First-principles data

crystal & symmetry & theory & result \\
\hline
FeNi2Pd & P4/mmm & r2SCAN & cell volume (4 atoms) 48.36 Å³ \\
Co3CuPt2 & P2/m & PET-OMat-S (machine-learned potential) & unit cell volume 77.21 Å³; number of atoms in the cell 6 \\
K2LiSb & Cmcm & PBEsol & unit-cell volume (16 atoms) 551.7 Å³ \\
PdNi3SiGe3 & Pm & PBE & unit-cell volume 114.4 Å³; number of atoms in the cell 8; volume per atom 14.29 Å³ \\